DFT results

trigonal SrCmAtO6 [No. 163] by r²SCAN -> energy offset ΔE to the next same-spin valence band 0.00 eV
CoInZrSe3 [Cmcm] by r²SCAN -> energy offset ΔE to the next same-spin valence band 0.24 eV
monoclinic TlBa2RuO6 [No. 12] by r²SCAN -> energy offset ΔE to the next same-spin valence band 0.00 eV
trigonal Rb2Fe4O7 [No. 162] by r2SCAN+U -> energy offset ΔE to the next same-spin valence band 0.61 eV
monoclinic BaZnTiF7 [No. 14] by r2SCAN+U -> energy offset ΔE to the next same-spin valence band 0.00 eV
cubic Ra2EuNbO6 [No. 225] by r²SCAN -> energy offset ΔE to the next same-spin valence band 0.00 eV
orthorhombic K2NaMnO4 [No. 70] by r2SCAN+U -> energy offset ΔE to the next same-spin valence band 0.00 eV
MnTeCl6 [C2/m] by r2SCAN+U+rVV10 -> energy offset ΔE to the next same-spin valence band 0.00 eV
CmB3O6 [C2/c] by r²SCAN -> energy offset ΔE to the next same-spin valence band 0.20 eV
triclinic C10H16Br2N2Ni [No. 2] by r2SCAN+rVV10 -> energy offset ΔE to the next same-spin valence band 0.29 eV
triclinic KCmCl4 [No. 2] by r2SCAN+rVV10 -> energy offset ΔE to the next same-spin valence band 0.00 eV
triclinic Co3Mn3Sb2O16 [No. 1] by r2SCAN+U -> energy offset ΔE to the next same-spin valence band 0.05 eV
NaLa2OsO6 [P21/c] by r²SCAN -> energy offset ΔE to the next same-spin valence band 0.03 eV
monoclinic Li3NpSb2Se6 [No. 12] by r²SCAN -> energy offset ΔE to the next same-spin valence band 0.04 eV
rhombohedral LiAm3TaO6 [No. 167] by r²SCAN -> energy offset ΔE to the next same-spin valence band 0.04 eV
V2SiO4 [Pnma] by r2SCAN+U -> energy offset ΔE to the next same-spin valence band 0.00 eV
triclinic K2UAs2Se6 [No. 2] by r2SCAN+rVV10 -> energy offset ΔE to the next same-spin valence band 0.00 eV
cubic Cs2NaCmF6 [No. 225] by r²SCAN -> energy offset ΔE to the next same-spin valence band 0.00 eV, energy offset to the valence-band maximum of the other spin channel 2.62 eV
ScIn2VO6 [R3] by r2SCAN+U -> energy offset ΔE to the next same-spin valence band 0.03 eV
monoclinic NpHfN2Te [No. 11] by r²SCAN -> energy offset ΔE to the next same-spin valence band 0.27 eV
monoclinic CH6MnN10 [No. 14] by r2SCAN+rVV10 -> energy offset ΔE to the next same-spin valence band 0.00 eV
monoclinic FrWCl6 [No. 15] by r2SCAN+U+rVV10 -> energy offset ΔE to the next same-spin valence band 0.90 eV
CoRuAsO6 [P-31c] by r2SCAN+U -> energy offset ΔE to the next same-spin valence band 0.00 eV
Na2MnHfS4 [P2/m] by r²SCAN -> energy offset ΔE to the next same-spin valence band 0.48 eV
tetragonal ZnNiGeO4 [No. 91] by r2SCAN+U -> energy offset ΔE to the next same-spin valence band 0.00 eV
monoclinic Ba2VOF6 [No. 9] by r2SCAN+U -> energy offset ΔE to the next same-spin valence band 0.00 eV, energy offset to the valence-band maximum of the other spin channel 1.92 eV
monoclinic TmRuF7 [No. 11] by r²SCAN -> energy offset ΔE to the next same-spin valence band 0.70 eV
Sr2LaCu3O6 [P4/mmm] by r²SCAN -> energy offset ΔE to the next same-spin valence band 0.00 eV
rhombohedral Y2MgCoO6 [No. 148] by r2SCAN+U -> energy offset ΔE to the next same-spin valence band 0.30 eV
monoclinic CaLaMnNbO6 [No. 7] by r2SCAN+U -> energy offset ΔE to the next same-spin valence band 0.00 eV
tetragonal CoFeSe2 [No. 115] by r2SCAN+rVV10 -> energy offset ΔE to the next same-spin valence band 0.20 eV
monoclinic K4IrO4 [No. 12] by r²SCAN -> energy offset ΔE to the next same-spin valence band 0.52 eV